Calculated properties

At the PBEsol+DMFT level, Ga1 Ni4 Sc5 [P4/mmm] shows a coefficient of the T-linear term in the electronic heat capacity of 17.05 mJ/(mol K²).

According to PBEsol+DMFT, Ca2 Ga1 Ir1 Ru1 Si1 [Pmm2] (+6.75% shear strain between [010] and [100]) has a coefficient of the T-linear term in the electronic heat capacity of 4.056 mJ/(mol K²).

According to PBEsol+DMFT, Mg1 N1 Sc2 Ti1 [P4/mmm] has a coefficient of the T-linear term in the electronic heat capacity of 9.080 mJ/(mol K²).

According to r²SCAN, amorphous Fe71B29 (remark: a learned potential made the glass) has a S_vib(300 K) of 2.71 k_B per atom and a zero-point vibrational energy (ZPVE) of 55.1 meV per atom.

At the r²SCAN level, La8 Sb1 Si5 [I4̄] shows an energy above the hull (EAH) of 4 meV per atom, an atomisation energy per atom of 4.95 eV/atom, a N(EF) of 0.71 per eV per atom, a band-structure Sommerfeld coefficient γ_band of 23.5 mJ/(mol K²), a D_calc of 5.47 g/cc and an E_form (SOC) of -0.859 eV/atom.

At the r²SCAN level, Mn3 Ta5 [P4/mmm] shows an energy above the hull (EAH) of 13 meV per atom, an atomisation energy per atom of 6.27 eV/atom, a N(EF) of 0.30 per eV per atom, a band-structure Sommerfeld coefficient γ_band of 5.60 mJ/(mol K²), a D_calc of 14.65 g/cc and an E_form (SOC) of -0.100 eV/atom.

At the r²SCAN+rVV10 level, Al1 Cd1 Sb1 Se1 [R3m] shows a vibrational entropy at 50 K of 26.8 J/(mol K), a vibrational entropy at 100 K of 62.4 J/(mol K), a vibrational entropy at 200 K of 115.2 J/(mol K), a vibrational entropy at 298 K of 151.2 J/(mol K), a vibrational entropy at 600 K of 218.4 J/(mol K) and a vibrational entropy at 1000 K of 268.8 J/(mol K).

At the PBEsol+DMFT level, N2 Nb1 Ta1 [Pmma] shows a coefficient of the T-linear term in the electronic heat capacity of 1.996 mJ/(mol K²).